{"compound": "Zr2ThF12", "space_group": "C2/m, no. 12", "method": "r2SCAN", "electron effective mass m* [mₑ]": 3.70}
{"compound": "bismuth metasilicate", "space_group": "C2/c, no. 15", "method": "r2SCAN", "phonon cut-off frequency ν_max [cm-1]": 986, "highest LO phonon frequency at Γ [cm-1]": 984, "first moment of the normalized phonon density of states [cm-1]": 351, "equivalent Debye temperature for the first phonon frequency moment [K]": 673, "largest gap in the phonon spectrum [cm-1]": 294, "ZPE [meV per atom]": 65.2}
{"compound": "SmKP4O12", "space_group": "C2/c, no. 15", "system": "at 300 kelvin", "method": "r2SCAN", "median free path of the heat carriers [nm]": 5.0, "median heat-carrier speed [km s⁻¹]": 2.2, "median lifetime of heat-carrying phonons [ps]": 2.2}
{"compound": "SrAs", "space_group": "Immm", "method": "r2SCAN+rVV10", "atomic volume [Å^3/atom]": 32}